{"compound": "LuMgO6SnY", "space_group": "R3", "method": "r²SCAN", "cell volume (hexagonal axes, 30 atoms) [Å³]": 372.9, "volume per atom [Å³]": 12.43}
{"compound": "As3GaMn2Sr", "space_group": "R3m", "method": "r²SCAN", "volume of the conventional unit cell (hexagonal axes) [Å³]": 493.7, "number of atoms in the cell": 21}
{"compound": "NbP", "space_group": "P-6m2", "method": "PBEsol", "cell volume [Å³]": 31.13, "number of formula units Z": 1}
{"compound": "Pd2Cu3Zn2", "space_group": "R-3m", "method": "r²SCAN", "cell volume V (hexagonal axes, Z = 3) [Å³]": 273.2}